compound	theory	interface energy [J/m²]
film of Rh$_{2}$Ge on CdZnTe$_{2}$(001)	DFT-r2SCAN	1.05
film of Er$_{3}$Si$_{5}$ on Si(001), with segregated Ba	DFT-r2SCAN	0.68